First-principles data

At the r2SCAN level, ScNiSb2 (P4/nmm) shows a states at the Fermi level of 0.59 per eV per atom.

At the r2SCAN level, rhombohedral AuPt2Sc4Zn (No. 166) shows a states at the Fermi level of 0.57 per eV per atom.